crystal	space group	functional	result
orthorhombic WRu	Pmma	MS-PBEl	volume of the unit cell (4 atoms) 58.60 Å³; volume per atom 14.65 Å³
tetragonal ordered Ta<sub>0.5</sub>Nb<sub>0.5</sub>Sn<sub>2</sub>	I422	PBEsol	volume of the unit cell (12 atoms) 261.9 Å³
orthorhombic SrHg<sub>2</sub>	Imma	r2SCAN	volume of the unit cell (12 atoms) 342.4 Å³; volume per atom 28.53 Å³
orthorhombic Mg<sub>2</sub>LaCd<sub>3</sub>	Amm2	PET-OMat-S (machine-learned potential)	volume of the unit cell 303.7 Å³; number of atoms in the cell 12